First-principles data

Ca3MnSc3Se8 in R-3m
functional: r2SCAN
average QTAIM charge of Ca: 1.47 e
average QTAIM charge of Mn: 1.17 e
average QTAIM charge of Sc: 1.77 e
average QTAIM charge of Se: -1.36 e

K4AuBr2Cl in P2/m
functional: r2SCAN+rVV10
average QTAIM charge of K: 0.83 e
average QTAIM charge of Au: -0.79 e
average QTAIM charge of Br: -0.83 e
average QTAIM charge of Cl: -0.86 e

RbPbMoO5 in C2/c
functional: r2SCAN
average QTAIM charge of Rb: 0.89 e
average QTAIM charge of Pb: 1.78 e
average QTAIM charge of Mo: 2.68 e
average QTAIM charge of O: -1.07 e

Cr3Se2S2 in C2/m
functional: r2SCAN
average QTAIM charge of Cr: 1.27 e
average QTAIM charge of Se: -0.82 e
average QTAIM charge of S: -1.09 e

BaIn2CrF8 in P-1
functional: r2SCAN+U
average QTAIM charge of Ba: 1.76 e
average QTAIM charge of In: 1.55 e
average QTAIM charge of Cr: 1.55 e
average QTAIM charge of F: -0.80 e

TiPN3 in C2/c
functional: r2SCAN
average QTAIM charge of Ti: 2.18 e
average QTAIM charge of P: 3.57 e
average QTAIM charge of N: -1.92 e

TiFeSb in Pnma
functional: r2SCAN
average QTAIM charge of Ti: 1.22 e
average QTAIM charge of Fe: -0.26 e
average QTAIM charge of Sb: -0.97 e

V4C2As in Pnma
functional: r2SCAN
average QTAIM charge of V: 1.23 e
average QTAIM charge of C: -1.83 e
average QTAIM charge of As: -1.25 e